HfTiGe (P4/nmm, tetragonal), neutral O interstitial, relative to the pure elements, supercell of 24 atoms
functional: SevenNet-0 (machine-learned potential)
formation energy: -3.9 eV